Formula, Space group, Case, Theory, Remark, Result
ScS(100) (Fm-3m) on top of Ge(100) (Fd-3m), -, -, r2SCAN+rVV10 with HSE06 band edges, this method failed a lab check: a barrier's change between two metals on one substrate, n-type Schottky barrier 0.736 eV; p-type Schottky barrier -0.0650 eV
Cr3Ag3Rb6Se2Cl16, "P1, no. 1", middle pair, HISS, -, maximum local spin moment 2.999 μ_B
AuCuBa2O4, "P4/mmm, no. 123", -2% biaxial strain in the (100) plane, DFT-PBEsol, -, frequency of the lowest Γ-point optical mode (negative values denote imaginary frequencies) 64.60 cm-1
TaSi4C5, "P3m1, no. 156", -, DFT-PBEsol, -, calculated bandgap 0.00 eV
TiInAgS3, "Cmcm, no. 63", -, DFT-r2SCAN, has imaginary modes, frequency of the most unstable phonon mode -47 cm-1
ZnCaSrP2, "Cmc2_1, no. 36", -, DFT-r2SCAN, -, strontium phonon band centre 119 cm-1; calcium phonon band centre 165 cm-1; zinc phonon band centre 141 cm-1; phosphorus phonon band centre 234 cm-1
Cu2Mo2Nb3, "R3m, no. 160", at 3 GPa, DFT-r2SCAN, "doubtful: the average over energy may be far from the value at the Fermi level itself, and can even change the other way", density of states within about 0.2 eV of the Fermi energy 1.025 states/eV per atom
ZnAg3Mg2, "Cmmm, no. 65", -, DFT-r2SCAN, -, spectral reflectance R(λ) at 450 nm 74 %; spectral reflectance R(λ) at 550 nm 58 %; spectral reflectance R(λ) at 633 nm 63 %; spectral reflectance R(λ) at 650 nm 69 %
Fr3SbTe3, P213, (100) surface, "HSE06, as a correction to r2SCAN+rVV10", about 0.6 eV more on a face of like energy, surface ionisation potential at the HSE06 level 4.30 eV; surface HSE06 electron affinity 1.86 eV
PdHg4, Im-3m, -, DFT-r2SCAN, -, average Bader volume of Pd 17.3 Å3; average Bader volume of Hg 26.7 Å3
thortveitite-type In2Ge2O7, C2/m, "In 3d core level, reference: indium, in space group 139", DFT-r2SCAN, -, binding energy relative to the valence band maximum 442.59 eV; XPS chemical shift -1.31 eV; core-level shift in the initial-state approximation -3.24 eV; final-state screening contribution to the chemical shift 1.93 eV
AlIn5Y6, "Cmmm, no. 65", -, DFT-r2SCAN, -, number of 4d electrons per yttrium atom in filled states 2.1; EF-referenced center of mass of the occupied Y 4d partial DOS -2.07 eV; number of 5s electrons per indium atom in filled states 1.2; EF-referenced center of mass of the occupied In 5s partial DOS -6.00 eV; number of 5p electrons per indium atom in filled states 2.2; EF-referenced center of mass of the occupied In 5p partial DOS -2.33 eV
Ba2NCl, R-3m, -, r2SCAN+rVV10, -, ΔE_hull 0.0 meV atom⁻¹; cohesive energy of the solid 4.30 eV atom⁻¹; D_calc 4.93 g/cm^3
HfGa2MgO6, "R3, no. 146", "+2.4% uniaxial strain along [11-20], other dimensions held", DFT-r2SCAN, without LO-TO splitting, highest Γ-point phonon frequency 671 cm-1
FeLi4AsO6, "C2, no. 5", -, r2SCAN+U, -, number of 3d electrons per iron atom in filled states 5.7; mean energy of the filled iron 3d states measured from the valence band edge -5.64 eV; number of 4s electrons per arsenic atom in filled states 0.7; mean energy of the filled arsenic 4s states measured from the valence band edge -9.31 eV; number of 4p electrons per arsenic atom in filled states 1.2; mean energy of the filled arsenic 4p states measured from the valence band edge -5.54 eV
PuRb2Br4, "C2/m, no. 12", -, r2SCAN+rVV10, -, ΔEf -1.90 eV atom⁻¹
TlCoFe2Br8, P1, -, r2SCAN+U+rVV10, -, width of the fully spin-polarized energy window below the VBM 0.39 eV; fully spin-polarised energy range at the bottom of the conduction band 0.99 eV
SnZrHf2S8, "C2/m, no. 12", -, r2SCAN+D3(BJ), -, lattice parameter a 13.45 Å; lattice parameter b 3.644 Å; cell length c 12.69 Å; D_calc 5.010 g/cm^3; ⟨dNN⟩ 2.539 Å; conventional unit-cell parameter β 118.6 degrees
Mo2ScNa3O6, "C2/m, no. 12", -, r2SCAN+U, -, ΔE_hull 0.0 meV atom⁻¹; D_calc 4.77 g/cm^3
(100) WNa5O4N surface, "Cmc2_1, no. 36", "terminated by 2 Na over 2 O, from the bulk band edges", DFT-HSE06, -, surface ionization potential 4.22 eV
LiTl(NO3)2, C2/c, -, DFT-r2SCAN, -, ΔE_hull 20 meV atom⁻¹; cohesive energy of the solid 3.82 eV atom⁻¹; D_calc 4.25 g/cm^3; formation energy per atom including spin-orbit coupling -0.772 eV atom⁻¹
AgCo2Ti2, "P4/mbm, no. 127", -, r2SCAN + spin-orbit coupling, -, Ti orbital moment for magnetization along the c axis -0.003 μ_B; orbital moment μL of Ti for spins parallel to the a axis -0.003 μ_B
Hf2InB, P63/mmc, -, DFT-r2SCAN, -, ħω_p 4.49 eV; Fermi velocity vF (rms) 5.49 ×10⁵ m/s; ρ·λ 14.1 ×10⁻¹⁶ Ω m²; minimum unscreened plasma frequency 2.40 eV; max. plasma freq. 5.23 eV; resistivity–mean free path product along the best axis 10.7 ×10⁻¹⁶ Ω m²
HfSi, "Cmcm, no. 63", -, DFT-r2SCAN, -, spectral reflectance R(λ) at 450 nm 46 %; spectral reflectance R(λ) at 550 nm 47 %; spectral reflectance R(λ) at 633 nm 51 %; spectral reflectance R(λ) at 650 nm 52 %